First-principles data

When a Fe-on-Si substitution (Fe_Si) in a-Hf16.67Si16.67O66.67 (site-averaged value, E_F = E_v, elemental references Fe (bcc, A2) and Si) is calculated with r2SCAN (remark: the same calculation in HSE06 failed its lab check; a learned potential made the glass), the defect formation energy (q = +1) is 5.22 eV, the defect formation energy (q = 0) is 5.60 eV, the defect formation energy (q = -1) is 6.90 eV, the defect formation energy (q = -2) is 10.39 eV and the defect formation energy (q = -3) is 15.00 eV.